r²SCAN gives the (113) facet of TaW₇ (P4/mmm) a surface energy per unit area of 3.82 J m⁻².
r2SCAN+U+rVV10 predicts that Ti₃SCl₇ (P3) has a μ_0M_s of 0.14 T.
r2SCAN + spin-orbit coupling gives holes in MgSb4Te7 (P-3m1) (remark: The undoped crystal's own electrons and holes change the coefficient by 10 μV/K or more up to 10¹⁸ per cm³ at 300 K, up to 10¹⁹ at 600 K and up to 10²⁰ at 900 K, and the second set's often at heavier doping and lower temperature too. Those values, of which some even have their sign reversed, hang on the gap, and on giving electrons and holes the same relaxation time. r2SCAN can close a real gap. HSE06 gives these bands a gap of 0.12 eV) a thermopower at 900 K for a doping level of 1e+20 cm⁻³ of 154 uV/K.
r2SCAN+rVV10 with HSE06 band edges gives cubic Si (111) with a tetragonal MnF₂ (110) overlayer, fit 4 a valence band offset Ev(film) − Ev(substrate) of -2.51 eV and a conduction band offset Ec(film) − Ec(substrate) of 1.20 eV.
r2SCAN+rVV10 gives Sr₃Ca₂P₃ (P6₃/mcm) a mean Bader charge on strontium atoms of 1.28 e, a mean Bader charge on calcium atoms of 1.39 e and a mean Bader charge on phosphorus atoms of -2.07 e.
r2SCAN+rVV10 gives La₂IrTe (R3̄m) a calculated energy gap of 0.00 eV.
r2SCAN+rVV10 predicts that CdBr₂·2H₂O (C2/m) has a Br 4p PDOS per atom integrated over occupied states of 5.6 and a barycentre of the filled part of the Br 4p band referenced to the valence band edge Ev of -1.22 eV.
r2SCAN+rVV10 predicts that BaSrMgSbAs (Cmc2₁) has a magnitude of the Sr quadrupole coupling constant of 33.1 MHz, a max. NQR freq. (Sr) of 5.41 MHz, an electric field gradient (EFG) Vzz at magnesium nuclei of -0.93 ×10²¹ V/m², an EFG asymmetry parameter η at the Mg site of 0.76, a magnitude of the Mg quadrupole coupling constant of 4.49 MHz and a max. NQR freq. (Mg) of 1.23 MHz.
phonons at Γ and the response to a field (r2SCAN) predicts that ordered Sn₀.₅Ge₀.₅Se₂ (P4₁22) (temperature: 900, bands: hse06, carriers: holes, doping: 19) has a DC dielectric constant specified in the AMSET settings of 19.0 and an effective PO phonon energy ħω_PO of 24 meV.
r²SCAN gives Li₄ZnAl₃ (P4̄m2) an imaginary dielectric function ε2 (interband only) at 0.5 eV of 43, an imaginary dielectric function ε2 (interband only) at 0.75 eV of 29, an imaginary dielectric function ε2 (interband only) at 1 eV of 7.0, an imaginary dielectric function ε2 (interband only) at 1.25 eV of 2.7, an imaginary dielectric function ε2 (interband only) at 1.5 eV of 2.6 and an imaginary dielectric function ε2 (interband only) at 2 eV of 18.
r²SCAN predicts that Yb₂SnTaO₆ (C2/m) has an Yb magnetic moment of 0.51 Bohr magnetons.
the RPA on formation and cohesion (on r2SCAN's orbitals) predicts that C₆O₂F₄ (P2₁/c) has a cohesive energy in the random-phase approximation of 4.92 eV per atom and a formation energy in the random phase approximation of -0.72 eV per atom.
HSE predicts that Ba3Mn2TiO9 (P63/mmc) has a calculated energy gap of 3.56 eV.
r²SCAN predicts that Ti₆RhPd₅ (Immm) has an electric field gradient (EFG) Vzz at rhodium nuclei of -0.36 ×10²¹ V/m² and an EFG asymmetry parameter η at the Rh site of 0.93.
r²SCAN gives Be₂Zn₃Al₅As₅Te₅ (P4̄) a bulk modulus of 63 GPa.
PET-OMat-S (machine-learned potential) gives Rb4SbAsSn2H2 (Pm) a heat of formation of -0.32 eV per atom.